Calculated properties

DFT-PBE predicts that ε-FeO(OH) [Pmn21] has a density of 4.37 g/cm³, an energy above competing phases of 42 meV/atom and a cohesive energy of 4.51 eV/atom. When FeO(OH) (goethite (α), Pnma) is measured, the density is 4.3 g/cm³ (natural mineral).
r2SCAN+rVV10 predicts that NaCaScBr₆ [Fdd2] has a density of 3.53 g/cm³, an energy above competing phases of 19 meV/atom and a cohesive energy of 3.84 eV/atom.
DFT-PBE predicts that Na3BO3 [P63/m] has a density of 2.39 g/cm³, an energy above competing phases of 30 meV/atom and a cohesive energy of 4.63 eV/atom.
r2SCAN+rVV10 predicts that Na3AlF6 [P21/c] has a density of 3.10 g/cm³, an energy above competing phases of -35 meV/atom and a cohesive energy of 4.68 eV/atom. In the lab, it shows a density of 2.9 g/cm³ (monoclinic, 293 K).
r2SCAN+rVV10 predicts that Tl₃(CO₃)F [R3m] has a density of 8.25 g/cm³, an energy above competing phases of 43 meV/atom and a cohesive energy of 4.39 eV/atom.
DFT-r2SCAN gives Pt₈Ga₃Ge [Pm] a density of 16.98 g/cm³, an energy above competing phases of 28 meV/atom, a cohesive energy of 5.34 eV/atom and a states at Fermi level of 0.316 per eV per atom.
DFT-r2SCAN gives MgSc2S4 [Fd-3m] a density of 2.66 g/cm³, an energy above competing phases of -14 meV/atom and a cohesive energy of 5.15 eV/atom.
PBE+D3(BJ) predicts that ZnMg₃O₄ [P4mm] has a density of 2.895 g/cm³, a mean distance to the nearest neighbour of 1.993 Å, a lattice constant a of 3.979 Å, a lattice constant c of 7.329 Å and a mean distance from the Mg site to its 4 nearest neighbours of 1.992 Å.
DFT-r2SCAN predicts that CsMgTaO₄ [Pna2₁] has a density of 4.70 g/cm³, an energy above competing phases of 60 meV/atom and a cohesive energy of 5.93 eV/atom.
r2SCAN+rVV10 predicts that La₂SCl₂ [R3̄m] has a density of 4.55 g/cm³, an energy above competing phases of 8 meV/atom, a cohesive energy of 5.35 eV/atom and a states at Fermi level of 0.37 per eV per atom.
DFT-r2SCAN predicts that Ba₂CuO₂I₂ [I4/mmm] has a density of 5.61 g/cm³, an energy above competing phases of 69 meV/atom and a cohesive energy of 4.23 eV/atom.
DFT-r2SCAN gives orthorhombic Ag2SO4 [Fddd] a density of 5.41 g/cm³ and a cohesive energy of 3.83 eV/atom. In the lab, Ag2SO4 (Fddd) shows a density of 5450 kg/m³ (302 K).
r2SCAN+rVV10 predicts that Mg₃CdTa₂O₉ [P3] has a density of 6.82 g/cm³ and a cohesive energy of 6.17 eV/atom.
PBE+U gives Fe₃VO₆ [R3̄] a density of 5.00 g/cm³.
r2SCAN+rVV10 predicts that Pd₅Cl₁₄ [C2] has a density of 3.88 g/cm³, an energy above competing phases of 31 meV/atom and a cohesive energy of 2.77 eV/atom.
r2SCAN+rVV10 gives KPb₃(B₃O₆)(SO₄)₂ [P3] a density of 4.85 g/cm³, an energy above competing phases of 129 meV/atom and a cohesive energy of 5.16 eV/atom.
DFT-r2SCAN predicts that full-Heusler YPd₂Sn has a density of 9.07 g/cm³, an energy above competing phases of 27 meV/atom, a cohesive energy of 4.78 eV/atom and a states at Fermi level of 0.46 per eV per atom.
r2SCAN+rVV10 gives Cs₂CrP₂ [P4₂/m] a density of 3.83 g/cm³, an energy above competing phases of 95 meV/atom and a cohesive energy of 2.92 eV/atom.
DFT-r2SCAN gives TlPd₂Te₃ [P3̄m1] a density of 8.08 g/cm³, an energy above competing phases of -48 meV/atom, a cohesive energy of 3.26 eV/atom and a states at Fermi level of 0.064 per eV per atom.
DFT-r2SCAN predicts that CdTiGeO₅ [C2/c] has a density of 5.44 g/cm³, an energy above competing phases of 14 meV/atom and a cohesive energy of 5.24 eV/atom.
DFT-r2SCAN gives TiZn [P4/mmm] a density of 6.11 g/cm³, a cohesive energy of 3.33 eV/atom and a states at Fermi level of 0.497 per eV per atom.
DFT-r2SCAN predicts that MnFeCo₄Ge₂ [P4/mmm] has a density of 8.86 g/cm³, an energy above competing phases of -12 meV/atom, a cohesive energy of 4.58 eV/atom and a states at Fermi level of 0.18 per eV per atom.
DFT-r2SCAN gives CaBiO₂Br [P2₁/m] a density of 5.69 g/cm³, an energy above competing phases of -84 meV/atom and a cohesive energy of 4.40 eV/atom.
rev-vdW-DF2 gives PbICl [Cmcm] a density of 6.00 g/cm³.